{"compound": "YCoGa5", "space_group": "P4/mmm", "method": "r2SCAN meta-GGA", "yttrium 4d occupation number per atom": 2.5, "occupied Y 4d band centre relative to EF [eV]": -2.96, "cobalt 3d occupation number per atom": 8.0, "occupied Co 3d band centre relative to EF [eV]": -1.83, "gallium 4s occupation number per atom": 1.1, "occupied Ga 4s band centre relative to EF [eV]": -6.61}
{"compound": "LiH2F3", "space_group": "No. 62", "method": "r²SCAN+rVV10", "hydrogen 1s occupation number per atom": 0.3, "H 1s-band center vs. VBM (occupied states) [eV]": -5.05, "fluorine 2p occupation number per atom": 5.7, "F 2p-band center vs. VBM (occupied states) [eV]": -1.51}
{"compound": "Ba2Ir3CuSb4", "space_group": "P-4m2", "method": "r2SCAN meta-GGA", "antimony 5s occupation number per atom": 1.7, "occupied Sb 5s band centre relative to EF [eV]": -9.88, "antimony 5p occupation number per atom": 3.6, "occupied Sb 5p band centre relative to EF [eV]": -3.59}
{"compound": "arsenic triacetate (C6H9AsO6)", "space_group": "No. 161", "method": "r²SCAN+rVV10", "arsenic 4p occupation number per atom": 1.7, "As 4p-band center vs. VBM (occupied states) [eV]": -3.71, "oxygen 2p occupation number per atom": 4.6, "O 2p-band center vs. VBM (occupied states) [eV]": -3.31}